{"formula": "GdGa3", "sg": "P63/mmc", "xc": "r2SCAN meta-GGA", "theoretical density [g/cm³]": 7.81, "ΔE vs. competing phases [meV/atom]": -5, "cohesive energy Ec [eV per atom]": 3.71, "total density of states (TDOS) at EF [per eV per atom]": 0.24}